Simulation summary

formula & symmetry & theory & result \\
\hline
strontium copper sulfide SrCu$_{3}$S$_{3}$ & R$\bar{3}$ & r2SCAN meta-GGA & energy above hull 39 meV/atom; cohesive energy 4.05 eV/atom; states at Fermi level 0.59 per eV per atom; unenhanced Sommerfeld coefficient 9.80 mJ/(mol K²); density 4.64 g/cm³ \\
L10-ordered IrMn & - & r2SCAN meta-GGA & heat capacity at constant pressure at 300 K 48.2 J/(mol K); specific heat at 300 K 0.195 J/(g K); electrons part of heat capacity 0.8 J/(mol K) \\
tantalum hafnium molybdenum sulfide TaHfMoS$_{6}$ & P3m1 & PBEsol+DMFT & electronic heat capacity coefficient γ 6.462 mJ/(mol K²) \\
Co6BPb2 & Fm-3m & PBEsol+DMFT & electronic heat capacity coefficient γ 78.948 mJ/(mol K²) \\